First-principles data

Mo2Ba2N5 [No. 12] / r2SCAN / shear modulus 49.2 GPa / Young's modulus 126 GPa / Poisson ratio 0.28 / density 5.90 g/cm³ / hydrostatic bulk modulus 89.7 GPa / universal anisotropy index 1.0
C20H18N4NiO6 [No. 2] / r²SCAN+rVV10 / shear modulus 11.7 GPa / Young's modulus 30.2 GPa / Poisson ratio 0.29 / density 1.80 g/cm³ / hydrostatic bulk modulus 19.6 GPa / universal anisotropy index 5.0
Ni2ScLaGe2 [No. 164] / r2SCAN / shear modulus 63.6 GPa / Young's modulus 160 GPa / Poisson ratio 0.26 / density 6.82 g/cm³ / hydrostatic bulk modulus 109 GPa / universal anisotropy index 0.35
LaAgMo2O8 [I-4] / r2SCAN / shear modulus 27.9 GPa / Young's modulus 75.2 GPa / Poisson ratio 0.35 / density 5.63 g/cm³ / hydrostatic bulk modulus 81.3 GPa / universal anisotropy index 0.45
InFeCu2S4 [No. 121] / r2SCAN / shear modulus 26.8 GPa / Young's modulus 72.2 GPa / Poisson ratio 0.35 / density 4.50 g/cm³ / hydrostatic bulk modulus 79.5 GPa / universal anisotropy index 0.83
Sn5Sb6 [R-3m] / PBEsol / shear modulus 23 GPa / Young's modulus 61 GPa
Sr3SbO6 [No. 148] / r2SCAN / shear modulus 30.5 GPa / Young's modulus 82.5 GPa / Poisson ratio 0.35 / density 4.81 g/cm³ / hydrostatic bulk modulus 91.5 GPa / universal anisotropy index 0.20
Ca3Si2P4 [No. 14] / r2SCAN / shear modulus 45.0 GPa / Young's modulus 109 GPa / Poisson ratio 0.21 / density 2.53 g/cm³ / hydrostatic bulk modulus 61.7 GPa / universal anisotropy index 0.24